compound & space group & theory & result & measured \\
\hline
Si & Im-3m, #229 & r²SCAN & ρ_calc 1.86 g/cm3; signed distance to the hull of all other phases (positive above) 270 meV/atom & Si (Fd-3m): density = 2.3 g/cm³ (298 K, rounded value) \\
Cs2ZrI6 & Fm-3m & GGA-PBE & ρ_calc 4.28 g/cm3; signed distance to the hull of all other phases (positive above) -59 meV/atom; cohesive energy 3.00 eV atom⁻¹ & - \\
TbMnWO₆ & P2₁, #4 & r2SCAN+U & ρ_calc 7.38 g/cm3 & - \\
La₂ThSnS₆ & P2₁/m, #11 & r2SCAN+rVV10 & ρ_calc 5.48 g/cm3; cohesive energy 5.71 eV atom⁻¹ & - \\
AlBr₃ & P2₁/c, #14 & r2SCAN+D4 & ρ_calc 3.33 g/cm3; signed distance to the hull of all other phases (positive above) 14 meV/atom & density = 3.2 g/cm³ (given as relative density) \\
NaClO₃ & P2₁3, #198 & r²SCAN & ρ_calc 2.53 g/cm3; signed distance to the hull of all other phases (positive above) 121 meV/atom; cohesive energy 2.91 eV atom⁻¹ & density = 2.485 g/cm³ (cubic, single crystal, 298 K) \\
Cs2TiS3 & C2/m & r2SCAN+rVV10 & ρ_calc 3.30 g/cm3; signed distance to the hull of all other phases (positive above) 32 meV/atom; cohesive energy 4.25 eV atom⁻¹ & - \\
LiFe₃O₄ & Pmmn, #59 & r2SCAN+U & ρ_calc 4.47 g/cm3; signed distance to the hull of all other phases (positive above) 34 meV/atom & - \\
BaNpO₃ & Pnma, #62 & r²SCAN & ρ_calc 8.23 g/cm3; signed distance to the hull of all other phases (positive above) -89 meV/atom; cohesive energy 6.42 eV atom⁻¹ & - \\
CoAsO₄ & Cmmm, #65 & r2SCAN+U & ρ_calc 6.16 g/cm3 & - \\
Sr₂(HSO₄)₂(SO₄) & C2/c, #15 & r2SCAN+rVV10 & ρ_calc 3.42 g/cm3; cohesive energy 4.73 eV atom⁻¹ & - \\
CeNi₅Si₃ & Cmcm, #63 & GGA-PBE & ρ_calc 6.84 g/cm3; signed distance to the hull of all other phases (positive above) -1 meV/atom; cohesive energy 5.32 eV atom⁻¹; density of states at the Fermi level 1.14 per eV per atom & - \\
MnBe₂ & Fd-3m, #227 & r²SCAN & ρ_calc 4.32 g/cm3; cohesive energy 3.85 eV atom⁻¹; density of states at the Fermi level 0.191 per eV per atom & MnBe2 (P63/mmc): density = 4.494 g/cm³ (X-ray density) \\
α-PbF₂ & - & r²SCAN & ρ_calc 8.50 g/cm3; cohesive energy 4.08 eV atom⁻¹ & density = 8.24 g/cm³ (α, orthorhombic), cohesive energy = 244.2 kcal/mol (PbCl2 type) \\
LiSbO₂ & C2/c, #15 & r2SCAN+rVV10 & ρ_calc 4.43 g/cm3; signed distance to the hull of all other phases (positive above) 57 meV/atom; cohesive energy 4.25 eV atom⁻¹ & - \\
Ca₂Hf₃O₈ & Pm, #6 & r²SCAN & ρ_calc 7.42 g/cm3; cohesive energy 7.18 eV atom⁻¹ & - \\
Au₂In₂Bi & P6₃/mmc, #194 & r²SCAN & ρ_calc 11.21 g/cm3; signed distance to the hull of all other phases (positive above) 14 meV/atom; cohesive energy 2.98 eV atom⁻¹; density of states at the Fermi level 0.35 per eV per atom & - \\
YScNi & P-62m & r²SCAN & ρ_calc 5.03 g/cm3; signed distance to the hull of all other phases (positive above) 32 meV/atom; cohesive energy 4.54 eV atom⁻¹; density of states at the Fermi level 1.03 per eV per atom & - \\
Cs2AuSn & P-42m & r²SCAN & ρ_calc 5.42 g/cm3; signed distance to the hull of all other phases (positive above) 59 meV/atom; cohesive energy 2.34 eV atom⁻¹ & - \\
Li4Ti11B6O12 & P321 & r²SCAN & ρ_calc 4.61 g/cm3; signed distance to the hull of all other phases (positive above) 5 meV/atom; cohesive energy 6.28 eV atom⁻¹; density of states at the Fermi level 0.14 per eV per atom & - \\
CdSnSeBr₂ & Pnma, #62 & r2SCAN+rVV10 & ρ_calc 5.36 g/cm3; signed distance to the hull of all other phases (positive above) 106 meV/atom; cohesive energy 2.81 eV atom⁻¹ & - \\
LuNi₄Sn & F-43m, #216 & GGA-PBE & ρ_calc 10.19 g/cm3; signed distance to the hull of all other phases (positive above) 3 meV/atom; cohesive energy 4.79 eV atom⁻¹; density of states at the Fermi level 0.79 per eV per atom & - \\
LiMgGa & P-3m1, #164 & r²SCAN & ρ_calc 3.18 g/cm3; signed distance to the hull of all other phases (positive above) 63 meV/atom; cohesive energy 2.24 eV atom⁻¹; density of states at the Fermi level 0.24 per eV per atom & - \\
LaZnSn2 & I4/mmm & r²SCAN & ρ_calc 7.11 g/cm3; signed distance to the hull of all other phases (positive above) 30 meV/atom; cohesive energy 3.54 eV atom⁻¹; density of states at the Fermi level 0.36 per eV per atom & - \\